Calculated properties

According to PET-MAD-S 1.6 (machine-learned potential), In4B2Sb3As3 in P-4m2 has a unit-cell volume (Z = 1) of 306.7 Å³. According to MS1, MgAu$_{2}$Sn in P4/mmm has a unit-cell volume (Z = 1) of 74.88 Å³ and a volume per atom of 18.72 Å³. At the LDA level, ordered Ba$_{0.5}$Sr$_{0.5}$CaOTe in P3m1 shows a unit-cell volume (8 atoms) of 221.2 Å³. According to r2SCAN+SOC, Rb$_{2}$HgF$_{5}$ in P4/mmm has a unit-cell volume (8 atoms) of 166.4 Å³ and a volume per atom of 20.80 Å³. At the r2SCAN level, VCu$_{7}$ in Fm$\bar{3}$m shows a unit-cell volume of 384.5 Å³ and a number of atoms in the cell of 32. At the PET-OMat-S (machine-learned potential) level, IrNiSi in P4/nmm shows a unit-cell volume of 75.52 Å³ and a number of formula units Z of 2. According to HSE06, ZrHf$_{4}$Co in P4/mmm has a unit-cell volume of 121.8 Å³ and a number of formula units Z of 1. According to PET-OMat-S (machine-learned potential), Ba$_{2}$AuAs in R3m has a unit-cell volume (hexagonal axes, Z = 3) of 473.3 Å³ and a volume per atom of 39.44 Å³. At the r2SCAN level, CsNa$_{2}$Ge$_{2}$Cl$_{7}$ in Fmm2 shows a unit-cell volume (48 atoms) of 1351 Å³ and a volume per atom of 28.15 Å³. At the LDA level, CdHg$_{3}$ZnTe$_{5}$ in R3m shows a unit-cell volume (hexagonal axes) of 975.9 Å³, a number of formula units Z of 3 and a volume per atom of 32.53 Å³. At the PBE level, Mg2TeS in Pbam shows a unit-cell volume (16 atoms) of 466.4 Å³. According to PET-OMat-S (machine-learned potential), HfScNb$_{2}$ in Cmm2 has a unit-cell volume of 165.6 Å³ and a number of formula units Z of 2. At the r2SCAN level, Ni(BF$_{4}$)F in C2/c shows a unit-cell volume (Z = 4) of 322.8 Å³. At the r2SCAN level, Ag$_{2}$InBSe$_{4}$ in I$\bar{4}$ shows a unit-cell volume (Z = 2) of 375.4 Å³ and a volume per atom of 23.46 Å³. According to r2SCAN, Na3LuSnO5 in C2/m has a unit-cell volume of 494.0 Å³ and a number of atoms in the cell of 40. According to r2SCAN, NbMnAuSnSi in Pmc2$_{1}$ has a unit-cell volume (Z = 4) of 349.2 Å³.